crystal	symmetry	case	method	remark	result
amorphous TiO2	-	Ti interstitial, mean over sites	hybrid DFT (HSE06)	this method missed its lab check; a learned potential made the glass; only 1 of 6 sites gave a value	vertical transition level (+4 → +3) relative to the valence band maximum 3.81 eV; vertical charge transition level below the CBM, charge +4 to +3 0.41 eV
Am2BrF4	R-3m	-	DFT (r2SCAN)	-	calculated band gap with SOC 0.00 eV
Y6Co4NiPd	I4/mmm	+2.4% uniaxial strain along [100], other dimensions held	PET-OMat-S (machine-learned potential)	-	strain energy per atom 4.347 meV/atom; σ_uniaxial (tensile > 0) 2.920 GPa
K2SnP2	Ibam	-	r²SCAN+rVV10	-	volume 30.9 Å³/atom
BaIrInGe	P4/nmm	-	DFT (r2SCAN)	-	volume 27.4 Å³/atom
monoclinic tin difluoride(10-1)	-	outermost layer F, subsurface F, from the bulk band edges	DFT (r2SCAN)	-	surface ionisation energy 5.57 eV
ZnV2O6	Pbcn	interstitial O	r²SCAN with HSE06 band edges	further charges may be stable	transition level ε(4+/2+) measured from the VBM 0.59 eV; transition level ε(4+/2+) measured down from the CBM 2.92 eV; transition level ε(2+/+) measured from the VBM 1.06 eV; transition level ε(2+/+) measured down from the CBM 2.45 eV; transition level ε(+/0) measured from the VBM 1.58 eV; transition level ε(+/0) measured down from the CBM 1.93 eV
Sr2EuCu2NbO8	I4/mcm	-	r²SCAN+U	-	maximum spin moment within an atomic sphere 6.03 μ_B; splitting between spin-up and spin-down bands averaged over the top 1 eV of filled states 0.001 eV; mean spin-splitting energy over the first 1 eV of the unoccupied bands 0.00 eV; energy of the most stable non-altermagnetic spin configuration with respect to the most stable altermagnetic one 0.0 meV per magnetic atom